DFT results

At the HSE06 level, ZnIn2Te4 (I-4) shows a HSE06 BTE lattice thermal conductivity κ<sub>L</sub> in the best-conducting direction at 300 K of 3.89 W/(m K).

According to HSE06, K<sub>2</sub>CuP (Cmcm, no. 63) has a HSE06 BTE lattice thermal conductivity κ<sub>L</sub> in the best-conducting direction at 300 K of 1.99 W/(m K).